r²SCAN+rVV10 run on rhombohedral SnAgTeSe [R-3m, rhombohedral] finished: C_abs/V of a small sphere in water (400–700 nm) = 11 μm²/μm³, C_abs/V of a small sphere in water (700–1350 nm) = 7.8 μm²/μm³
r²SCAN+U run on tavorite lithium manganese hydroxyphosphate finished: magnitude of e²qQ/h at the H site = 0.209 MHz, frequency of the uppermost H NQR line = 0.162 MHz, zz component of the P electric-field-gradient tensor in its principal axis system = -2.28 ×10²¹ V/m², phosphorus electric field gradient (EFG) asymmetry parameter = 0.92
r²SCAN+rVV10 run on triclinic CH4O7P2Pu [P-1, triclinic] finished: C11 = 111 GPa, C12 = 29.6 GPa, C13 = 35.7 GPa, C22 = 121 GPa, C23 = 37.5 GPa, C33 = 122 GPa
HSE06 run on orthorhombic Ni2ScLa [Amm2, orthorhombic] finished: mean density of states in a window of roughly ±0.2 eV centred on EF = 0.524 states/eV per atom, average Fermi velocity = 4.245 10⁵ m/s
r²SCAN+rVV10 run on P-3m1 Ge2Sb2Te5(0001)/P-3m1 Ac2O3(0001) interface finished: interfacial work of separation = 0.43 J/m^2, minimum interfacial distance = 3.57 Å, interfacial dipole = 0.14 eV
r²SCAN run on hexagonal SnCo2Sb [P-6m2, hexagonal] finished: calculated energy gap = 0.0 eV
r²SCAN+rVV10 with HSE06 band edges run on Fm-3m TaC(100) on a R3m InGaZnO4(11-20) substrate (remark: this method failed a lab check: a barrier's change between two metals on one substrate) finished: n-type Schottky barrier = -0.08 eV, p-type Schottky barrier = 3.07 eV
r²SCAN run on orthorhombic InNi2Sc6 [Immm, orthorhombic] finished: spectral reflectance R(λ) at 450 nm = 49 %, spectral reflectance R(λ) at 550 nm = 51 %, spectral reflectance R(λ) at 633 nm = 54 %, spectral reflectance R(λ) at 650 nm = 55 %
r²SCAN run on monoclinic Ga11ZnCo4 [P2/m, monoclinic] finished: nearest-neighbour bond length d(Co–Ga) = 2.30 Å, nearest-neighbour bond length d(Co–Zn) = 2.41 Å
r²SCAN run on orthorhombic WVTi [Imma, orthorhombic] finished: ρλ product along the least favorable axis = 10.1 ×10⁻¹⁶ Ω m²
PBEsol run on cubic rubidium magnesium chloride (RbMgCl3) [Pm-3m, cubic], (110) in-plane biaxial strain of +1% finished: lowest zone-center optical phonon frequency (negative if imaginary) = 61.29 1/cm, average high-frequency dielectric constant = 2.899, mean long-wavelength refractive index = 1.703
r²SCAN+U run on tetragonal CoSr2Ge2O7(110) slab [P-421m, tetragonal], outermost layer GeO, subsurface 2 O, from the bulk band edges finished: E_vac − E_CBM = 2.8 eV
r²SCAN run on monoclinic Ti2ZrPb3O9 [Cm, monoclinic] finished: effective mass of holes in the b direction = 0.47 m_0, m*h (22° off [10−1]) = 0.50 m_0, effective mass of holes in the [101] direction = 1.2 m_0
HSE06 + spin-orbit coupling run on X1-yttrium orthosilicate, holes finished: S (300 K, doping 1e+18 cm⁻³) = 704 uV/K, S (300 K, doping 1e+19 cm⁻³) = 506 uV/K, S (300 K, doping 1e+20 cm⁻³) = 307 uV/K, S (300 K, doping 1e+21 cm⁻³) = 111 uV/K
r²SCAN run on cubic Cr4GaAgSe8 [F-43m, cubic] finished: vibrational Helmholtz free energy at 50 K = 32 meV atom⁻¹, vibrational Helmholtz free energy at 100 K = 28 meV atom⁻¹, vibrational Helmholtz free energy at 200 K = 10 meV atom⁻¹, vibrational Helmholtz free energy at 298 K = -19 meV atom⁻¹, vibrational Helmholtz free energy at 600 K = -151 meV atom⁻¹, vibrational Helmholtz free energy at 1000 K = -386 meV atom⁻¹
r²SCAN+rVV10 run on trigonal triniobium octachloride (Nb3Cl8) [P-3m1, trigonal], (0001)-oriented surface, outermost layer Cl, subsurface 3 Cl, from the bulk band edges finished: surface ionization energy = 4.9 eV
r²SCAN run on hexagonal SnCeNa [P63/mmc, hexagonal] finished: nearest-neighbour bond length d(Ce–Sn) = 3.21 Å, distance between nearest sodium atoms = 3.32 Å
r²SCAN run on Pd5Cu2Sn [I4/mmm] finished: average volume of palladium atoms by Bader partitioning = 16.0 Å3, average volume of copper atoms by Bader partitioning = 11.9 Å3, average volume of tin atoms by Bader partitioning = 14.8 Å3
r²SCAN+rVV10 run on Fm-3m SrS(100) on Pm-3m BaZrO3(100) finished: interfacial work of separation = 1.75 J/m^2, minimum interfacial distance = 2.60 Å, interfacial dipole = 0.453 eV
r²SCAN+rVV10 run on triclinic PtSi2As4 [P-1, triclinic] finished: net magnetization = 0.0 μB per atom
r²SCAN run on triclinic yttrium zirconate (Y2Zr2O7) [P-1, triclinic] finished: r2SCAN-calculated ε_inf = 4.27
r²SCAN run on hexagonal Al3RuHf3Ge2 [P-62m, hexagonal] finished: net magnetization = 0.0 μB per atom
HSE06 run on rhombohedral Ba6SrZrB6O18 [R-3, rhombohedral], nickel-on-zirconium substitution (remark: further charges may be stable) finished: (0/-) thermodynamic transition level above the valence band edge = 0.94 eV, (0/-) thermodynamic transition level below the conduction band edge = 4.94 eV, (-/2-) thermodynamic transition level above the valence band edge = 1.38 eV, (-/2-) thermodynamic transition level below the conduction band edge = 4.49 eV, (2-/3-) thermodynamic transition level above the valence band edge = 5.32 eV, (2-/3-) thermodynamic transition level below the conduction band edge = 0.55 eV
r²SCAN run on orthorhombic ZnIr2B [Cmcm, orthorhombic] finished: ΔHf = -0.3 eV per atom
r²SCAN+rVV10 run on orthorhombic NbMnCs2Se4 [Fddd, orthorhombic] finished: formation energy relative to the convex hull = 72 meV atom⁻¹, energy of cohesion = 4.04 eV per atom, D_calc = 4.45 g/cm³
r²SCAN+rVV10 run on orthorhombic Bi2InRbCs2 [Ibam, orthorhombic] finished: electron effective mass along the a axis = 0.12 m_0, electron effective mass me* along the c direction = 0.12 m_0, electron effective mass along the b axis = 0.16 m_0
PBEsol run on SrMgPt2Ga4 [Amm2] finished: ΔHf = -0.6 eV per atom
TPSS run on CuAg [P-6m2], on the lattice of PtAg finished: mean density of states in a window of roughly ±0.2 eV centred on EF = 0.317 states/eV per atom, average Fermi velocity = 11.50 10⁵ m/s
r²SCAN run on tetragonal Ni6SiTe2 [I4mm, tetragonal] finished: calculated band-gap energy (incl. SOC) = 0.00 eV
r²SCAN+rVV10 run on trigonal AlGeSe3 [P-31m, trigonal], at T = 600 K finished: third-order force as a percentage of the second-order force for classical thermal displacements = 23, four-phonon percentage of the total scattering rate of heat-carrying phonons = 6, 100 × κC/(κP + κC) = 7
r²SCAN+rVV10 shifted to the HSE06 gap run on Tl2BaCeCl8 [Pmmm] finished: calculated onset energy in excess of the band gap Eg = 0.04 eV, direct absorption edge (α = 10 μm⁻¹) = 1.32 eV, optical absorption coefficient for vertical transitions at a wavelength of 589 nm = 6.7 per μm, ideal solar cell efficiency for a 0.5 μm thick absorber with direct absorption only = 31.8 %
r²SCAN+rVV10 run on monoclinic GaAuBa2N [P21/m, monoclinic] finished: shear modulus G = 14.0 GPa, elastic modulus = 37.3 GPa, negative ratio of transverse to axial strain = 0.33, D_calc = 7.03 g/cm³, bulk modulus (K) = 33.3 GPa, A^U = 0.96